{"compound": "BaPbSn2O6", "space_group": "R32", "method": "SevenNet-l3i5 (machine-learned potential)", "cell volume (hexagonal axes) [Å³]": 431.3, "number of atoms in the cell": 30}
{"compound": "Pd2Ni2PtSi3", "space_group": "Pm", "method": "DFT-PBEsol", "cell volume [Å³]": 108.3, "number of atoms in the cell": 8}
{"compound": "WMoC2", "space_group": "P-3m1", "method": "rSCAN", "cell volume [Å³]": 41.92, "number of atoms in the cell": 4}
{"compound": "AsPTe3", "space_group": "C2/m", "method": "DFT (LDA)", "cell volume [Å³]": 522.9, "number of formula units Z": 4, "volume per atom [Å³]": 26.15}
{"compound": "C14 zirconium dialuminide", "space_group": "P63/mmc", "method": "r2SCANh", "cell volume [Å³]": 210.4, "number of atoms in the cell": 12}
{"compound": "C14 HfFe2", "space_group": "P63/mmc", "method": "DFT-PBE", "cell volume [Å³]": 169.5, "number of atoms in the cell": 12, "volume per atom [Å³]": 14.12}
{"compound": "BiN2F5", "space_group": "Immm", "method": "r2SCAN+D3(BJ)", "remark": "doubtful", "cell volume (Z = 2) [Å³]": 282.1}
{"compound": "Sn3Pb3S2Se4", "space_group": "P-3m1", "method": "PET-OMat-S (machine-learned potential)", "cell volume (12 atoms) [Å³]": 335.0}
{"compound": "Mg7B", "space_group": "P-3m1", "method": "DFT (r2SCAN)", "cell volume (Z = 10) [Å³]": 1594}
{"compound": "V2FeO5", "space_group": "Cmcm", "method": "r2SCAN+U", "cell volume (32 atoms) [Å³]": 358.1}
{"compound": "Sn4O5", "space_group": "I4/m", "method": "DFT-PBEsol", "cell volume (18 atoms) [Å³]": 285.9}
{"compound": "NbScSb", "space_group": "I4/mmm", "method": "DFT (r2SCAN)", "cell volume (12 atoms) [Å³]": 254.6}
{"compound": "WTeO6", "space_group": "P4/mbm", "method": "PET-MAD-S 1.6 (machine-learned potential)", "cell volume (16 atoms) [Å³]": 208.1}
{"compound": "Co5Zr", "space_group": "P6/mmm", "method": "hybrid DFT (HSE06)", "remark": "doubtful", "cell volume [Å³]": 80.77, "number of atoms in the cell": 6, "volume per atom [Å³]": 13.46}
{"compound": "matlockite-type SrFCl", "space_group": "P4/nmm", "method": "rev-vdW-DF2", "cell volume (Z = 2) [Å³]": 119.2, "volume per atom [Å³]": 19.87}
{"compound": "LuAgO2", "space_group": "R-3m", "method": "DFT-PBE", "cell volume (hexagonal axes, Z = 3) [Å³]": 170.9, "volume per atom [Å³]": 14.24}
{"compound": "Pt2ZrLi", "space_group": "Fm-3m", "method": "DFT (r2SCAN)", "cell volume (Z = 4) [Å³]": 260.5, "volume per atom [Å³]": 16.28}
{"compound": "α-PbO", "space_group": "P4/nmm", "method": "PET-OMat-S+D3(BJ) (machine-learned potential)", "cell volume (Z = 2) [Å³]": 80.35}
{"compound": "ZnN", "space_group": "F-43m", "method": "BEEF-vdW", "cell volume (8 atoms) [Å³]": 99.01}
{"compound": "CuCo3O4", "space_group": "C2/m", "method": "r2SCAN+U", "cell volume (16 atoms) [Å³]": 155.8, "volume per atom [Å³]": 9.740}
{"compound": "Cs2LuGaO4", "space_group": "P1", "method": "r2SCANh", "cell volume (48 atoms) [Å³]": 1046}
{"compound": "Sn6SiC", "space_group": "P3m1", "method": "DFT (r2SCAN)", "cell volume (8 atoms) [Å³]": 226.6}
{"compound": "ullmannite-type NiSbSe", "method": "DFT (r2SCAN)", "cell volume (Z = 4) [Å³]": 227.0}
{"compound": "Zn4NbTi", "space_group": "F-43m", "method": "DFT (r2SCAN)", "cell volume [Å³]": 352.3, "number of atoms in the cell": 24, "volume per atom [Å³]": 14.68}
{"compound": "B3AlP4", "space_group": "Cm", "method": "GFN1-xTB (tight binding)", "cell volume (Z = 2) [Å³]": 228.1}
{"compound": "Ga2Cu3Pt3", "space_group": "Pmmm", "method": "PET-OMat-S (machine-learned potential)", "cell volume (8 atoms) [Å³]": 112.1}
{"compound": "SnNiSb", "space_group": "R-3m", "method": "DFT (r2SCAN)", "cell volume (hexagonal axes) [Å³]": 374.7, "number of formula units Z": 6, "volume per atom [Å³]": 20.82}
{"compound": "MnBiCa2O6", "space_group": "P21/c", "method": "hybrid DFT (HSE06)", "cell volume [Å³]": 244.8, "number of atoms in the cell": 20}
{"compound": "Sn2ZnSr", "space_group": "P21/m", "method": "PET-MAD-S 1.6 (machine-learned potential)", "cell volume [Å³]": 219.0, "number of atoms in the cell": 8, "volume per atom [Å³]": 27.37}
{"compound": "BaMgCu2Si2", "space_group": "P-3m1", "method": "hybrid DFT (HSE06)", "cell volume (Z = 1) [Å³]": 118.6}
{"compound": "MoNb4S4", "space_group": "I4/m", "method": "DFT (r2SCAN)", "cell volume [Å³]": 305.1, "number of formula units Z": 2, "volume per atom [Å³]": 16.95}
{"compound": "Ir2Rh5Mn", "space_group": "I4/mmm", "method": "DFT (r2SCAN)", "cell volume (16 atoms) [Å³]": 221.9}